CaAl2Si2-type BaMg2As2 [P-3m1], electrons
functional: r2SCAN with spin–orbit coupling
thermopower S with 1e+18 carriers/cm³ at 900 K: -670 μV K⁻¹
thermopower S with 1e+19 carriers/cm³ at 900 K: -474 μV K⁻¹
thermopower S with 1e+20 carriers/cm³ at 900 K: -279 μV K⁻¹
thermopower S with 1e+21 carriers/cm³ at 900 K: -108 μV K⁻¹

AlAgGeO4 [I-4, No. 82], electrons
functional: r2SCAN with spin–orbit coupling
thermopower S with 1e+18 carriers/cm³ at 900 K: -521 μV K⁻¹
thermopower S with 1e+19 carriers/cm³ at 900 K: -325 μV K⁻¹
thermopower S with 1e+20 carriers/cm³ at 900 K: -146 μV K⁻¹

InCu2YO4 [P-3m1, No. 164], holes
functional: HSE06 with spin–orbit coupling
thermopower S with 1e+18 carriers/cm³ at 900 K: 873 μV K⁻¹
thermopower S with 1e+19 carriers/cm³ at 900 K: 675 μV K⁻¹
thermopower S with 1e+20 carriers/cm³ at 900 K: 476 μV K⁻¹
thermopower S with 1e+21 carriers/cm³ at 900 K: 278 μV K⁻¹

double perovskite PtMgLa2O6, electrons
functional: HSE06 with spin–orbit coupling
thermopower S with 1e+18 carriers/cm³ at 900 K: -777 μV K⁻¹
thermopower S with 1e+19 carriers/cm³ at 900 K: -578 μV K⁻¹
thermopower S with 1e+20 carriers/cm³ at 900 K: -380 μV K⁻¹
thermopower S with 1e+21 carriers/cm³ at 900 K: -186 μV K⁻¹